First-principles data

1. Al3Y2GaN6 (space group P-6m2): PBEsol cell volume V (12 atoms) 152.8 Å³, volume per atom 12.74 Å³
2. HfZr (space group Pm$\bar{3}$m, #221): SCAN unit-cell volume (2 atoms) 43.93 Å³